## MgZrO3 (space group R-3)
r2SCAN+rVV10 results
crystallographic density Dx: 4.72 g/cm^3
energy above the lowest-energy combination of other phases: 79 meV/atom
cohesive energy Ec: 6.68 eV/atom

## orthorhombic NaAl5Ti2O12 (space group No. 55)
r2SCAN results
crystallographic density Dx: 3.64 g/cm^3
energy above the lowest-energy combination of other phases: -6 meV/atom
cohesive energy Ec: 6.36 eV/atom
experiment: density = 3.6 g/cm³ (single crystal, X-ray density, Weissenberg X-ray diffraction)

## monoclinic RuBiSe (space group No. 14)
r2SCAN results
crystallographic density Dx: 10.14 g/cm^3
average distance from each atom to its closest neighbor: 2.536 Å
cell parameter a: 6.553 Å
b-axis length: 6.447 Å
c-axis lattice parameter: 6.569 Å
∠(a, c) of the conventional cell: 113.3 degrees

## V12Cu3Ga5N4 (space group R3)
r2SCAN results
crystallographic density Dx: 7.28 g/cm^3
energy above the lowest-energy combination of other phases: -62 meV/atom
cohesive energy Ec: 4.94 eV/atom
density of states at the Fermi energy: 0.43 per eV per atom

## tetragonal Zr4Fe4Si7 (space group No. 139)
r2SCAN results
crystallographic density Dx: 6.06 g/cm^3
energy above the lowest-energy combination of other phases: -15 meV/atom
density of states at the Fermi energy: 0.38 per eV per atom

## rhombohedral NaLaFe6Pt2Sb24 (space group No. 148)
r2SCANh results
crystallographic density Dx: 8.23 g/cm^3
energy above the lowest-energy combination of other phases: 89 meV/atom

## tetragonal Cr4NbGa3 (space group No. 139)
r2SCAN results
crystallographic density Dx: 7.406 g/cm^3
average distance from each atom to its closest neighbor: 2.617 Å
cell parameter a: 4.313 Å
c-axis lattice parameter: 12.29 Å
avg. NN distance at the Cr site (14 neighbors): 2.824 Å

## CuNi9O10 (space group P-1)
r2SCAN+U results
crystallographic density Dx: 6.80 g/cm^3
energy above the lowest-energy combination of other phases: 20 meV/atom

## GeTeSe glass (atomic ratio Ge:Te:Se = 37:56:7)
r2SCAN+rVV10 results
remark: a learned potential made the glass
mass density ρm: 5.33 g/cm^3

## Cu2ZnO2 (space group Ibam)
r2SCAN results
crystallographic density Dx: 5.19 g/cm^3
energy above the lowest-energy combination of other phases: 151 meV/atom
cohesive energy Ec: 3.80 eV/atom

## rhombohedral Zr6MnCo12ZnAl6 (space group No. 148)
PBEsol results
crystallographic density Dx: 7.13 g/cm^3
energy above the lowest-energy combination of other phases: 69 meV/atom
density of states at the Fermi energy: 0.24 per eV per atom

## tetragonal Ba2Pt2InSnGe4 (space group No. 99), superlattice with 2/2 periodicity
r2SCAN results
crystallographic density Dx: 8.397 g/cm^3
average distance from each atom to its closest neighbor: 2.771 Å
cell parameter a: 4.721 Å
c-axis lattice parameter: 21.10 Å
average distance between Sn and its 5 nearest neighbours: 2.816 Å
average distance between In and its 5 nearest neighbours: 2.833 Å

## Sn24.3In8.1Al2.8O64.9 glass
r2SCAN+rVV10 results
remark: a learned potential made the glass
dens.: 6.486 g/cm^3
elastic modulus: 123.433 GPa
average coordination number of the cations: 5.721
average bond length: 2.070 Å
per-atom formation energy: -1.856 eV/atom

## tetragonal Mg2NiIr5B2 (space group No. 127)
r2SCAN results
crystallographic density Dx: 14.3 g/cm^3

## In5AlP6 (space group R3)
r2SCAN results
crystallographic density Dx: 4.395 g/cm^3
average distance from each atom to its closest neighbor: 2.476 Å
cell parameter a: 7.126 Å
c-axis lattice parameter: 20.28 Å
mean first-shell distance at the P site: 2.501 Å

## orthorhombic Ca2ZrO4 (space group No. 55)
r2SCAN+rVV10 results
crystallographic density Dx: 4.26 g/cm^3
energy above the lowest-energy combination of other phases: -6 meV/atom
cohesive energy Ec: 6.67 eV/atom

## Si16.5Y12.8B7.3O63.3 glass
r2SCAN+rVV10 results
remark: a learned potential made the glass
mass density ρm: 3.52 g/cm^3

## Ba2Rh3AgSn4 (space group P-4m2)
r2SCAN results
crystallographic density Dx: 8.03 g/cm^3

## monoclinic ZrGe2O6 (space group No. 15)
r2SCAN results
crystallographic density Dx: 4.30 g/cm^3
energy above the lowest-energy combination of other phases: 75 meV/atom
cohesive energy Ec: 5.75 eV/atom

## Y3Se4 (space group Cmmm)
r2SCAN results
crystallographic density Dx: 5.12 g/cm^3
energy above the lowest-energy combination of other phases: -2 meV/atom
cohesive energy Ec: 5.38 eV/atom
density of states at the Fermi energy: 0.25 per eV per atom

## Ru2VO6 (space group P-421m)
r2SCAN+U results
crystallographic density Dx: 6.24 g/cm^3
energy above the lowest-energy combination of other phases: 14 meV/atom
density of states at the Fermi energy: 0.23 per eV per atom

## orthorhombic YTeS (space group No. 63)
r2SCAN+rVV10 results
crystallographic density Dx: 4.74 g/cm^3
energy above the lowest-energy combination of other phases: 102 meV/atom
cohesive energy Ec: 5.03 eV/atom
density of states at the Fermi energy: 0.16 per eV per atom

## tetragonal Cu3AlTe4 (space group No. 121)
BEEF-vdW results
crystallographic density Dx: 5.48 g/cm^3
density of states at the Fermi energy: 0.73 per eV per atom

## trigonal NaPb2 (space group No. 164)
PBEsol results
crystallographic density Dx: 8.41 g/cm^3
energy above the lowest-energy combination of other phases: 19 meV/atom
density of states at the Fermi energy: 0.30 per eV per atom

## cuprostibite (dicopper antimonide)
PBEsol results
crystallographic density Dx: 8.74 g/cm^3
energy above the lowest-energy combination of other phases: 7 meV/atom
density of states at the Fermi energy: 0.29 per eV per atom
experiment: density = 8.339 g/cm³

## trigonal HfTaNbC3 (space group No. 156)
r2SCAN results
crystallographic density Dx: 11.68 g/cm^3
energy above the lowest-energy combination of other phases: 4 meV/atom
cohesive energy Ec: 8.10 eV/atom
density of states at the Fermi energy: 0.25 per eV per atom

## tetragonal Cs12HfSiTe2F16 (space group No. 123)
r2SCAN+rVV10 results
crystallographic density Dx: 4.82 g/cm^3
energy above the lowest-energy combination of other phases: 17 meV/atom
cohesive energy Ec: 4.26 eV/atom

## TiW2Sn (space group P4/nmm)
r2SCAN results
crystallographic density Dx: 11.82 g/cm^3
energy above the lowest-energy combination of other phases: 171 meV/atom
cohesive energy Ec: 5.98 eV/atom
density of states at the Fermi energy: 0.62 per eV per atom

## In37.6Si2O60.4 glass
r2SCAN+rVV10 results
remark: a learned potential made the glass
mass density ρm: 6.65 g/cm^3

## GeSiAsTe glass (atomic ratio Ge:Si:As:Te = 5:5:5:85)
a learned potential results
dens.: 5.454 g/cm^3
atomic number density: 28.017 atoms/nm³
average coordination number: 2.520

## amorphous Ni55N31Si14
r2SCAN results
remark: a learned potential made the glass
mass density ρm: 6.42 g/cm^3

## tetragonal HfSb (space group No. 129)
r2SCAN results
crystallographic density Dx: 10.75 g/cm^3
average distance from each atom to its closest neighbor: 2.915 Å
cell parameter a: 3.884 Å
c-axis lattice parameter: 6.150 Å
shortest Hf–X distance (X any atom): 2.915 Å